AlAuS2 (space group I-42d) | DFT-r2SCAN | hole mass (harmonic mean over directions): 0.765 m_e | highest zone-centre vibration of the computed cell: 445.2 cm⁻¹
Hf3ZrO8 (space group P1) | r2SCAN+D3(BJ) (remark: doubtful) | hole mass (harmonic mean over directions): 2.697 m_e
AgNaI6 (space group P-1), (001) plane strained biaxially by -0.75% | DFT-r2SCAN | hole mass (harmonic mean over directions): 0.929 m_e | energy relative to the unstrained cell: 0.217 meV/atom | mean in-plane stress, positive in tension: -0.103 GPa
Mn2Ag2NiO6 (space group R3) | DFT-r2SCAN (remark: doubtful) | hole mass (harmonic mean over directions): 5.172 m_e